First-principles data

Formula & Space group & Method & Calculated bandgap [eV] & experiment \\
\hline
orthorhombic silver selenide Ag2Se & P2_12_12_1, orthorhombic & HSE & 0.00 & band gap = 0.08 eV (293 K) \\